DFT results

Al2ScPd2 in C2/m by PBEsol → lowest optical-branch frequency at the BZ center (negative for an imaginary mode) 89.96 1/cm, electron-phonon interaction constant lambda 0.513, electronic mean free path ℓ at 300 K 5.215 nm
WAlO4 in C2/m, +4.5% shear strain between [100] and [010] by HSE06 → lowest optical-branch frequency at the BZ center (negative for an imaginary mode) 159.4 1/cm
TaC in Cmcm by PET-OMAD-S (machine-learned potential) → lowest optical-branch frequency at the BZ center (negative for an imaginary mode) 113.9 1/cm
Rh3Si in P4/mmm by PBEsol → lowest optical-branch frequency at the BZ center (negative for an imaginary mode) 102.0 1/cm
ZnCd2S3 in Cmc2_1 by r2SCAN → lowest optical-branch frequency at the BZ center (negative for an imaginary mode) 48.30 1/cm, relative permittivity εr (electronic contribution, averaged over directions) 5.423, direction-averaged n(0) 2.329
NiMnCr4Se8 in F-43m by PBEsol (remark: doubtful) → lowest optical-branch frequency at the BZ center (negative for an imaginary mode) 81.80 1/cm
Co2Zn2Ge in P-3m1 by HSEsol → lowest optical-branch frequency at the BZ center (negative for an imaginary mode) 125.8 1/cm
AuZn2Al6 in P-62m by MACE-MPA-0 (machine-learned potential) → lowest optical-branch frequency at the BZ center (negative for an imaginary mode) 63.47 1/cm
RbLiTeF6 in P312 by HISS → lowest optical-branch frequency at the BZ center (negative for an imaginary mode) -182.1 1/cm
Y2Ge2O7 in C2/m, +2% biaxial strain in the (001) plane, other dimensions held by r2SCAN (remark: doubtful: two programs disagree under PBEsol) → lowest optical-branch frequency at the BZ center (negative for an imaginary mode) 56.13 1/cm
RaAuSeF in P4/nmm by r2SCAN → lowest optical-branch frequency at the BZ center (negative for an imaginary mode) -64.76 1/cm
Ag3Y6Al2In in Immm, on the lattice of Mg3Y6Al2In by r2SCAN → lowest optical-branch frequency at the BZ center (negative for an imaginary mode) 29.74 1/cm
Sn5Ge4Si in Imm2, +0.75% shear strain between [001] and [100] by PET-MAD-S 1.6 (machine-learned potential) → lowest optical-branch frequency at the BZ center (negative for an imaginary mode) 37.92 1/cm
Cd4STe3 in C2/m by PBEsol → lowest optical-branch frequency at the BZ center (negative for an imaginary mode) 25.19 1/cm
ZnAl2SeS3 in Cm by PBEsol → lowest optical-branch frequency at the BZ center (negative for an imaginary mode) 107.8 1/cm, relative permittivity εr (electronic contribution, averaged over directions) 5.680, direction-averaged n(0) 2.383
HfVCr2N2 in Amm2 by MACE-MPA-0 (machine-learned potential) → lowest optical-branch frequency at the BZ center (negative for an imaginary mode) -36.24 1/cm